Calculated properties

We ran r2SCAN on La5Y3S8 (space group R-3m) and found that its unit cell volume (hexagonal axes) is 1144 Å³ and its number of formula units Z is 3. When O3-type NaFeO2 is calculated with r²SCAN+U+rVV10, the volume of the conventional unit cell (hexagonal axes) is 126.1 Å³, the number of atoms in the cell is 12 and the volume per atom is 10.51 Å³. When alpha-Ge is calculated with SevenNet-l3i5 (machine-learned potential), the unit cell volume is 190.0 Å³ and the number of atoms in the cell is 8. We ran LAK on BaLuTe2 (space group P4/mmm) and found that its unit cell volume (4 atoms) is 148.5 Å³ and its volume per atom is 37.14 Å³. When Be4MoN4 (space group P6_3mc, hexagonal) is calculated with r2SCAN, the unit cell volume (Z = 2) is 138.4 Å³. When NbTiMo4 (space group Cmmm, orthorhombic) is calculated with PBEsol, the volume of the conventional unit cell is 187.7 Å³ and the number of atoms in the cell is 12. When GeSiS4 (space group I222) is calculated with HSE06, the unit-cell volume (12 atoms) is 391.1 Å³. We ran revTPSS on Zr10Si3Sb3 (space group P-62m, hexagonal) and found that its unit cell volume is 328.6 Å³ and its number of formula units Z is 1. We ran SevenNet-0+D3(BJ) (machine-learned potential) on Ga3Al2P3Sb2 (space group Imm2, orthorhombic) and found that its cell volume is 461.0 Å³ and its number of formula units Z is 2. We ran r2SCAN on ScAg3 (space group P4/nmm, tetragonal) and found that its cell volume (8 atoms) is 151.5 Å³. When Ag4Bi4O4S5 (space group I4/mmm, tetragonal) is calculated with r²SCAN+rVV10, the volume of the unit cell is 616.4 Å³, the number of formula units Z is 2 and the volume per atom is 18.13 Å³. We ran PBEsol on BaSb2AlGaO7 (space group R3, rhombohedral) and found that its unit cell volume (hexagonal axes) is 629.2 Å³ and its number of atoms in the cell is 36. We ran HSE06+D3(BJ) on Hf3ZrS8 (space group P-3m1, trigonal) and found that its cell volume is 255.2 Å³ and its number of atoms in the cell is 12. When Ba4Sn3TeS12 (space group Pm, monoclinic) is calculated with PBEsol, the unit cell volume (20 atoms) is 505.5 Å³. We ran LDA on TiTaC2 (space group P4/mmm) and found that its unit-cell volume (Z = 1) is 41.02 Å³ and its volume per atom is 10.26 Å³. We ran r²SCAN+rVV10 on Ba2InCmTe5 (space group Cmc21) and found that its unit cell volume is 1318 Å³ and its number of atoms in the cell is 36.